Computed values

Crystal; Symmetry; Functional; Result
SnPb3S4; P4mm, no. 99; LDA; "volume of the unit cell 193.5 Å³; number of formula units Z 1; volume per atom 24.19 Å³"
CrOF; Pmn21, no. 31; r2SCAN+U; "volume of the unit cell (6 atoms) 63.06 Å³; volume per atom 10.51 Å³"
MgIr2; Fd-3m; MS0; "volume of the unit cell 382.4 Å³; number of atoms in the cell 24; volume per atom 15.93 Å³"
Ga2Zr3Nb; Fmm2, no. 42; PBEsol; "volume of the unit cell 452.1 Å³; number of formula units Z 4; volume per atom 18.84 Å³"
SnTlSbBr6; P312, no. 149; HSE12s; "volume of the unit cell 351.9 Å³; number of formula units Z 1"
Ca3SSe2; P-3m1; optPBE-vdW; "volume of the unit cell 152.8 Å³; number of formula units Z 1"
GaInZnSe4; I-4, no. 82; r2SCAN+rVV10; "volume of the unit cell 352.4 Å³; number of formula units Z 2"
CdNa2SiSeS3; Cm, no. 8; r²SCAN; "volume of the unit cell 345.7 Å³; number of formula units Z 2"